DFT-HSE06 run on BaPdP2O8 (space group No. 12), barium on the palladium site (remark: further charges may be stable) finished: (−1/0) level relative to the valence band maximum = 1.35 eV, (−1/0) level's depth below the conduction band minimum = 1.25 eV, (−2/−1) level relative to the valence band maximum = 1.36 eV, (−2/−1) level's depth below the conduction band minimum = 1.24 eV
DFT-r2SCAN run on Co2ZnGe (space group Fm-3m) finished: largest sphere-integrated spin magnetic moment = 0.76 Bohr magnetons
HSE06 with spin-orbit coupling where it matters, averaged at 300 K, over all directions run on ordered In0.875Al0.125As (space group No. 216) finished: ⟨mh*⟩ (HSE06) = 0.48 m₀
DFT-HSE06 run on PbSi4C5 (space group No. 44) (remark: doubtful) finished: conduction-band effective mass = 0.29 m₀
r2SCAN+rVV10 run on UTe2Br2 (space group No. 2) finished: heat of formation = -1.1 eV per atom
r2SCAN+U+rVV10 run on caesium copper trichloride (space group No. 178) finished: electric field gradient Vzz at Cs = 3.38 ×10²¹ V/m², EFG asymmetry parameter η at the Cs site = 0.76, absolute value of eQV_zz/h at the cesium nucleus = 0.280 MHz, position of the highest-frequency peak in the cesium NQR spectrum = 0.056 MHz, electric field gradient Vzz at Cu = -16.1 ×10²¹ V/m², EFG asymmetry parameter η at the Cu site = 0.02
EAM (force field) run on NiCoPt6Fe4 (space group No. 123), (1,1) superlattice finished: bulk elastic modulus = 216 GPa
HSE06 with r2SCAN's spin-orbit shift run on 1L-MoTe2/1L-HfSe2 finished: theoretical band gap of HfSe2 = 1.13 eV, theoretical band gap of MoTe2 = 1.37 eV